First-principles data

| crystal | space group | method | result |
|---|---|---|---|
| Ho4CoCd | F-43m | DFT-r2SCAN | unscreened free-carrier plasma energy ħω_p 1.71 eV; lowest plasmon excitation energy 12.41 eV; Q_LSP (−ε′/ε″) at 633 nm 0.01; absorptance averaged over the solar spectrum in the opaque limit 41 %; luminous transmittance T_lum for a 10 nm thin film 22 %; average imaginary part of the interband relative permittivity (800–2500 nm) 40 |
| CoPt2Cu | R-3m | DFT-r2SCAN | unscreened free-carrier plasma energy ħω_p 6.96 eV; minimum principal-axis bare plasma energy ħω_p,min 5.24 eV; Q_LSP (−ε′/ε″) at 633 nm 0.64; absorptance averaged over the solar spectrum in the opaque limit 28 %; luminous transmittance T_lum for a 10 nm thin film 22 %; spectral width of the indefinite-permittivity range 0.00 eV |